Simulation summary

Compound & Space group & Case & Theory & Result \\
\hline
HfTiSi₂O₈ & I4̄m2, No. 119 & temperature: 600 K & DFT-r2SCAN & frequency ω at which the normalized cumulative κ_L of 100 nm grains reaches 50% 111 cm-1; frequency ω at which the normalized cumulative κ_L of 100 nm grains reaches 90% 402 cm-1 \\
CaTi2Ir3 & P4/mmm & - & DFT-r2SCAN & interband ε_2 averaged over 800–2500 nm 29 \\